[a learned potential, harmonic, at constant volume, without any electrons' part, on a structure that the potential relaxed and DFT didn't] ZnCd11La (#12), element: La: harmonic heat capacity at 298 K by a learned potential = 318 J/(mol K)
[PET-OMat, harmonic, at constant volume, on a structure that the potential relaxed and DFT didn't] VSnO2 (#63): harmonic heat capacity at 298 K by a learned potential = 85.2 J/(mol K)
[a learned potential, harmonic, at constant volume, without any electrons' part, on a structure that the potential relaxed and DFT didn't] TaAlMnO5 (#2): harmonic heat capacity at 298 K by a learned potential = 145.6 J/(mol K)
[PET-MAD, harmonic, at constant volume, on a structure that the potential relaxed and DFT didn't] BaAuInO4 (Pnna): harmonic heat capacity at 298 K by a learned potential = 142.8 J/(mol K)
[PET-MAD, harmonic, at constant volume, on a structure that the potential relaxed and DFT didn't] PtZn3O5 (#55): harmonic heat capacity at 298 K by a learned potential = 174.6 J/(mol K)
[PET-MAD, harmonic, at constant volume, on a structure that the potential relaxed and DFT didn't] AgLa3O5 (#11): harmonic heat capacity at 298 K by a learned potential = 194.4 J/(mol K)
[a learned potential, harmonic, at constant volume, without any electrons' part, on a structure that the potential relaxed and DFT didn't] silicon dioxide (SiO2) (#206): harmonic heat capacity at 298 K by a learned potential = 43.5 J/(mol K) [expt.: SiO2 (quartz α): heat capacity 44.43 J/(mol K)]
[PET-OMat, harmonic, at constant volume, on a structure that the potential relaxed and DFT didn't] Au2CoFe (#99): harmonic heat capacity at 298 K by a learned potential = 95.2 J/(mol K)
[PET-MAD, harmonic, at constant volume, on a structure that the potential relaxed and DFT didn't] InCoF7 (#62): harmonic heat capacity at 298 K by a learned potential = 180.0 J/(mol K)
[a learned potential, harmonic, at constant volume, without any electrons' part, on a structure that the potential relaxed and DFT didn't] AlHf2B6 (#191): harmonic heat capacity at 298 K by a learned potential = 143.1 J/(mol K)
[a learned potential, harmonic, at constant volume, without any electrons' part, on a structure that the potential relaxed and DFT didn't] NaAuSn2Cl6 (Pa-3): harmonic heat capacity at 298 K by a learned potential = 235 J/(mol K)
[PET-MAD, harmonic, at constant volume, on a structure that the potential relaxed and DFT didn't] SnPdGe (#156): harmonic heat capacity at 298 K by a learned potential = 71.4 J/(mol K)
[a learned potential, harmonic, at constant volume, without any electrons' part, on a structure that the potential relaxed and DFT didn't] Sr6Mg2Cd13As14 (P-3), element: Cd: harmonic heat capacity at 298 K by a learned potential = 840 J/(mol K)
[a learned potential, harmonic, at constant volume, on a structure that the potential relaxed and DFT didn't] GaLaN2 (#33): harmonic heat capacity at 298 K by a learned potential = 79.2 J/(mol K)
[PET-MAD, harmonic, at constant volume, on a structure that the potential relaxed and DFT didn't] VPd2LaO6 (#2): harmonic heat capacity at 298 K by a learned potential = 193 J/(mol K)
[a learned potential, harmonic, at constant volume, without any electrons' part, on a structure that the potential relaxed and DFT didn't] Hf4B2BiS (P-6m2): harmonic heat capacity at 298 K by a learned potential = 169.6 J/(mol K)
[PET-MAD, harmonic, at constant volume, on a structure that the potential relaxed and DFT didn't] Mg2Ta2O5 (P-3): harmonic heat capacity at 298 K by a learned potential = 171.9 J/(mol K)
[a learned potential, harmonic, at constant volume, without any electrons' part, on a structure that the potential relaxed and DFT didn't] Al2Si2O7 (C2/c): harmonic heat capacity at 298 K by a learned potential = 164 J/(mol K)
[PET-MAD, harmonic, at constant volume, on a structure that the potential relaxed and DFT didn't] Mo3As5 (#12): harmonic heat capacity at 298 K by a learned potential = 186.4 J/(mol K)
[PET-MAD, harmonic, at constant volume, on a structure that the potential relaxed and DFT didn't] Cu3Si (I4/mmm): harmonic heat capacity at 298 K by a learned potential = 92.4 J/(mol K)
[a learned potential, harmonic, at constant volume, without any electrons' part, on a structure that the potential relaxed and DFT didn't] aluminium arsenate (AlAsO4) (#82): harmonic heat capacity at 298 K by a learned potential = 98.4 J/(mol K)
[PET-MAD, harmonic, at constant volume, on a structure that the potential relaxed and DFT didn't] CuCo2Ge3 (#62): harmonic heat capacity at 298 K by a learned potential = 138.6 J/(mol K)
[PET-OMat, harmonic, at constant volume, on a structure that the potential relaxed and DFT didn't] AuFeSr2S4 (#26): harmonic heat capacity at 298 K by a learned potential = 187.2 J/(mol K)
[a learned potential, harmonic, at constant volume, without any electrons' part, on a structure that the potential relaxed and DFT didn't] Ti5ON4 (#87): harmonic heat capacity at 298 K by a learned potential = 184 J/(mol K)